Task: estimate the r2SCAN meta-GGA result for copper bismuth telluride (CuBiTe$_{2}$) in R$\bar{3}$m, rhombohedral.
Answer: conventional cell volume (hexagonal axes) 322.9 Å³ and number of atoms in the cell 12

Task: estimate the r2SCAN meta-GGA result for Zn$_{8}$S$_{6}$TeSe in Pm, monoclinic.
Answer: unit-cell volume (16 atoms) 335.6 Å³ and volume per atom 20.97 Å³

Q: What does MACE-MPA-0 (machine-learned potential) give for HfNi$_{7}$ intermetallic in P$\bar{6}$m2, hexagonal?
A: The unit-cell volume is 95.42 Å³, the number of atoms in the cell is 8 and the volume per atom is 11.93 Å³.

Q: What does DFT (PBE) give for tantalum vanadium oxide (TaVO$_{5}$) in P2/m, monoclinic?
A: The cell volume (14 atoms) is 227.0 Å³ and the volume per atom is 16.21 Å³.